When LiCuMn$_{3}$Te$_{4}$ (#33) (element: Mn) is calculated with PBEsol+U+V (U and V by linear response), the PBEsol+U+V band gap is 0.59 eV.